Simulation summary

Ba4SbTe2I (I4/mmm); PBEsol; unit cell volume (Z = 2) 682.1 Å³
PdSnS2 (R-3m); PET-OMAD-S (machine-learned potential); cell volume V (hexagonal axes, Z = 3) 219.2 Å³
SiC (P-3m1); HSE06; unit cell volume 125.9 Å³; number of formula units Z 6
Co2FeGe (Cmcm); r²SCAN; volume of the conventional unit cell (Z = 4) 187.0 Å³; volume per atom 11.69 Å³
Mn2BaSbO6 (P1); r²SCAN; unit cell volume (Z = 1) 125.8 Å³
NbNiP (P-62m); r²SCAN; unit cell volume 116.5 Å³; number of atoms in the cell 9
In4Te2SeS (R3m); rVV10; cell volume (hexagonal axes) 787.4 Å³; number of formula units Z 3
Ta3Ru (Immm); r²SCAN+SOC; conventional cell volume 134.1 Å³; number of atoms in the cell 8; volume per atom 16.76 Å³
Al5In (P2/m); r²SCAN; unit cell volume (6 atoms) 105.1 Å³; volume per atom 17.52 Å³
RhRu4Ti5 (P4/mmm); PBEsol; cell volume (Z = 1) 141.8 Å³; volume per atom 14.18 Å³
CdCa3O4 (R-3m); r²SCAN; unit cell volume (hexagonal axes) 325.2 Å³; number of formula units Z 3
GaCd2AgO4 (Fmm2); r²SCAN; unit-cell volume (32 atoms) 478.8 Å³; volume per atom 14.96 Å³
NaBO2 (P21); r²SCAN+rVV10; unit cell volume 80.72 Å³; number of formula units Z 2
Ni2PdPtGe4 (Pm); PBE; unit cell volume (8 atoms) 122.7 Å³
monoclinic Sm2O3; HSE06; volume of the unit cell (Z = 6) 447.6 Å³; volume per atom 14.92 Å³
Sn2AlCuO6 (R3); MACE-MPA-0 (machine-learned potential); cell volume V (hexagonal axes, 30 atoms) 339.3 Å³
ZnSnN2 (R3m); PBE; cell volume V (hexagonal axes) 168.6 Å³; number of atoms in the cell 12
MoPuC2 (Pnma); r²SCAN; volume of the conventional unit cell 208.6 Å³; number of formula units Z 4
ordered HfZn0.5Hg0.5O3 (R3); PBE; unit cell volume (hexagonal axes) 386.4 Å³; number of atoms in the cell 30
Ni2AgIn3 (Cmmm); LDA; unit cell volume (12 atoms) 213.4 Å³; volume per atom 17.78 Å³
PdCs2 (P6_3/mmc); PBE; volume of the unit cell 266.0 Å³; number of atoms in the cell 6
NaCs2NF6 (Fm-3m); LDA; conventional cell volume (40 atoms) 577.7 Å³
Bi4AuPd (I4/mcm); r²SCAN+rVV10; unit cell volume 610.6 Å³; number of atoms in the cell 24; volume per atom 25.44 Å³
Na6SiO (P-6m2); PBE; cell volume V (Z = 1) 182.2 Å³
VNb4N5 (P-6m2); PET-OMat-S (machine-learned potential); conventional cell volume (10 atoms) 106.5 Å³
L21 Ni2MnSi; PBEsol; conventional cell volume 177.5 Å³; number of atoms in the cell 16
ZnFe3Hf4 (P4/mmm); r²SCAN; unit cell volume (8 atoms) 129.3 Å³
ordered AlGaTe0.5S0.5Se2 (Pm); rVV10; unit cell volume (10 atoms) 244.1 Å³
CuCoRuTi3 (P4mm); PET-OMat-S (machine-learned potential); unit cell volume (6 atoms) 85.02 Å³
AlInF6 (R-3); r²SCAN+rVV10; unit cell volume (hexagonal axes) 287.0 Å³; number of formula units Z 3
AlNi2Ta (Fm-3m); HSE06; unit-cell volume 208.9 Å³; number of formula units Z 4; volume per atom 13.06 Å³
RbCs3Se2 (Pmc2_1); r²SCAN+rVV10; unit cell volume 497.8 Å³; number of formula units Z 2